DFT results

r²SCAN with HSE06 band edges run on holmium tantalum oxide (HoTaO4) (C2/c), O vacancy (VO), 8f site at (0.24, 0.47, 0.21) finished: unpaired electrons (charge +2) = 0.00, unpaired electrons (charge +1) = 1, unpaired electrons (charge 0) = 0.00, unpaired electrons (charge -1) = 1
r²SCAN with HSE06 band edges run on B2Ba2CaO6 (C2/m), Li dopant on a Ca site (LiCa) (remark: further charges may be stable) finished: unpaired electrons (charge 0) = 1, unpaired electrons (charge -1) = 0.00
r²SCAN with HSE06 band edges run on Cu2InAlS4 (I-4), F on S's site finished: unpaired electrons (charge +1) = 0.00, unpaired electrons (charge 0) = 1, unpaired electrons (charge -1) = 0.00
r²SCAN with HSE06 band edges run on CaB4S7 (Pmn21), interstitial B (remark: further charges may be stable) finished: unpaired electrons (charge +3) = 0.00, unpaired electrons (charge +2) = 1, unpaired electrons (charge +1) = 0.00, unpaired electrons (charge -1) = 0.00
r²SCAN with HSE06 band edges run on Cu2Ga2Se3S (C2), Ni on Cu's site finished: unpaired electrons (charge +1) = 2, unpaired electrons (charge 0) = 1, unpaired electrons (charge -1) = 0.00
r²SCAN+rVV10 with HSE06 band edges run on Ba2P2Se6 (P21/c), Cl dopant on a Se site (ClSe), Wyckoff 4e, x = 0.15, y = 0.2, z = 0.96 finished: unpaired electrons (charge +1) = 0.00, unpaired electrons (charge 0) = 1, unpaired electrons (charge -1) = 0.00
r²SCAN with HSE06 band edges run on strontium vanadium oxide (SrV2O6) (C2/m), Li dopant on a Sr site (Li_Sr) (remark: further charges may be stable; The perfect crystal gains by a distortion that a defect or a carrier set off in another calculation, so it is probably unstable at 0 K, and these numbers are for the undistorted form) finished: unpaired electrons (charge +2) = 1, unpaired electrons (charge +1) = 0.00, unpaired electrons (charge -1) = 0.00
r²SCAN with HSE06 band edges run on β-B3H12Y, H vacancy (VH) finished: unpaired electrons (charge +1) = 0.00, unpaired electrons (charge 0) = 1, unpaired electrons (charge -1) = 0.00